Calculated properties

crystal	space group	method	result
cubic V₃W₅	Im3̄m	vdW-DF2	lowest optical phonon at the zone centre (negative if imaginary) 131.3 cm⁻¹
orthorhombic TlLa₃S₆	Cmc2₁	r²SCAN+rVV10	electrons per atom (filled shells, S 3p) 4.7; band centre from the valence band top (filled shells, S 3p) -1.53 eV